Calculated properties

Calculations on the barium rhenium oxide Ba2ReO4 (space group I4/mmm) with r2SCAN linear response, Monte Carlo yield a linear-response Néel temperature T_N of 575 K.

Calculations on the potassium cobalt oxide KCoO2 (space group I-42d) (transition: Néel) with r2SCAN linear response, Monte Carlo yield a linear-response Néel temperature T_N of 798 K.

With r2SCAN linear response, Monte Carlo, we obtain for the rubidium potassium iron fluoride RbKFe2F6 (space group I422) (transition: Néel) a linear-response Néel temperature T_N of 135 K.

With r2SCAN linear response, Monte Carlo, we obtain for the barium strontium technetium oxide BaSrTc2O6 (space group Fm-3m) (transition: Néel) a linear-response Néel temperature T_N of 918 K.